{"compound": "Ag2Au8Ge", "space_group": "P4/mmm", "method": "r2SCAN", "unit cell volume (Z = 1) [Å³]": 197.8, "volume per atom [Å³]": 17.98}
{"compound": "Tl2WCl6", "space_group": "Fm-3m", "method": "PET-OMat-S (machine-learned potential)", "unit cell volume (36 atoms) [Å³]": 1033}
{"compound": "InRuO3", "space_group": "Pnma", "method": "r2SCAN", "unit cell volume (Z = 4) [Å³]": 222.6}
{"compound": "Zr6RuRh5", "space_group": "Cmmm", "method": "r2SCAN", "unit-cell volume (24 atoms) [Å³]": 422.4}
{"compound": "antiperovskite Cr3GaN", "space_group": "Pm-3m", "method": "PBEsol", "volume of the unit cell [Å³]": 53.95, "number of atoms in the cell": 5}
{"compound": "TaTiIr10", "space_group": "Pmmm", "method": "SevenNet-0 (machine-learned potential)", "unit cell volume [Å³]": 177.8, "number of formula units Z": 1}
{"compound": "BaSrZr2O6", "space_group": "R3m", "method": "SevenNet-0 (machine-learned potential)", "conventional cell volume (hexagonal axes) [Å³]": 454.5, "number of atoms in the cell": 30}
{"compound": "Co3Al4", "space_group": "C2/m", "method": "PET-OMat-S (machine-learned potential)", "unit-cell volume (14 atoms) [Å³]": 181.9, "volume per atom [Å³]": 12.99}
{"compound": "GaAlAs2", "space_group": "C2", "method": "GFN1-xTB (tight binding)", "unit cell volume [Å³]": 547.6, "number of atoms in the cell": 24}
{"compound": "Sr3Mo4O13", "space_group": "I4/mmm", "method": "r2SCAN", "unit cell volume [Å³]": 508.8, "number of formula units Z": 2}
{"compound": "ScZn2Ge2", "space_group": "I4/mmm", "method": "r2SCAN", "unit cell volume [Å³]": 175.2, "number of atoms in the cell": 10}
{"compound": "CsGeBiI6", "space_group": "P-31c", "method": "r2SCAN", "unit cell volume (18 atoms) [Å³]": 927.6, "volume per atom [Å³]": 51.54}
{"compound": "Hf2Ti3N4", "space_group": "P-3m1", "method": "SevenNet-0 (machine-learned potential)", "unit-cell volume [Å³]": 103.2, "number of atoms in the cell": 9}
{"compound": "Zr2N2Te", "space_group": "P-3m1", "method": "r2SCAN", "cell volume V (5 atoms) [Å³]": 83.94, "volume per atom [Å³]": 16.79}
{"compound": "Cs3KAu2H6", "space_group": "P-3m1", "method": "r2SCAN+rVV10", "unit-cell volume [Å³]": 282.7, "number of atoms in the cell": 12, "volume per atom [Å³]": 23.56}
{"compound": "K2PtS2", "space_group": "Cmc2_1", "method": "r2SCAN", "conventional cell volume [Å³]": 497.7, "number of atoms in the cell": 20}
{"compound": "Ta2SiTe4", "space_group": "P2_1/c", "method": "r2SCAN+rVV10", "unit cell volume [Å³]": 720.4, "number of atoms in the cell": 28}
{"compound": "La3Ga4", "space_group": "Immm", "method": "HSE06", "unit-cell volume (Z = 2) [Å³]": 371.5}
{"compound": "Ca5V2N6", "space_group": "C2/m", "method": "r2SCAN+rVV10", "unit-cell volume (Z = 2) [Å³]": 380.1}
{"compound": "PtAu5", "space_group": "C2/m", "method": "EAM (force field)", "unit cell volume (12 atoms) [Å³]": 199.7}
{"compound": "La3PAs2", "space_group": "Immm", "method": "PET-OMAD-S (machine-learned potential)", "cell volume V (Z = 2) [Å³]": 340.0}
{"compound": "C14H10Br2N2", "space_group": "P21/c", "method": "r2SCAN+rVV10", "unit cell volume [Å³]": 612.1, "number of formula units Z": 2}
{"compound": "AlGaSSe2", "space_group": "Imm2", "method": "HSE06", "unit cell volume [Å³]": 552.2, "number of formula units Z": 4}
{"compound": "WNbSi4", "space_group": "P4/mmm", "method": "PBE", "volume of the unit cell (6 atoms) [Å³]": 85.22}
{"compound": "rock-salt strontium polonide", "method": "HSE06", "unit cell volume (8 atoms) [Å³]": 321.6, "volume per atom [Å³]": 40.20}
{"compound": "InAlAsSb", "space_group": "Pmm2", "method": "PBEsol", "cell volume (4 atoms) [Å³]": 113.7, "volume per atom [Å³]": 28.44}
{"compound": "SrCaTe2", "space_group": "P4/mmm", "method": "LDA", "cell volume [Å³]": 130.7, "number of formula units Z": 1, "volume per atom [Å³]": 32.68}
{"compound": "Sn3VO5", "space_group": "P1", "method": "r2SCAN+U+rVV10", "unit cell volume (9 atoms) [Å³]": 147.2, "volume per atom [Å³]": 16.35}
{"compound": "PdSe (palladium(II) selenide)", "space_group": "P4_2/m", "method": "MACE-MPA-0 (machine-learned potential)", "volume of the conventional unit cell [Å³]": 335.0, "number of atoms in the cell": 16, "volume per atom [Å³]": 20.94}
{"compound": "HfTiO4 (hafnium titanate)", "space_group": "P2_1/c", "method": "SevenNet-l3i5 (machine-learned potential)", "unit cell volume (12 atoms) [Å³]": 140.1, "volume per atom [Å³]": 11.68}
{"compound": "β-lithium metatitanate", "space_group": "C2/c", "method": "HSE06", "cell volume (48 atoms) [Å³]": 420.5}
{"compound": "Sr2LaMoO6", "space_group": "C2/m", "method": "r2SCAN+U", "cell volume V (Z = 2) [Å³]": 300.6}